Computed values

CsSeCN [Pnma, No. 62], (100)-oriented surface, Se-terminated, with C (out of CsC), N, Cs (out of CsC) and Se beneath
functional: r2SCAN+rVV10
outer atoms move out from slab middle (Se): -0.16 Å